DFT results

formula; symmetry; functional; remark; result
magnesium lanthanum niobium oxide (Mg2LaNbO6); R3, No. 146; DFT-HSE06; -; "unit cell volume (hexagonal axes) 359.0 Å³; number of atoms in the cell 30"
vanadium telluride (VTe2); P-3m1, No. 164; DFT (LDA); doubtful; "unit-cell volume 68.63 Å³; number of atoms in the cell 3"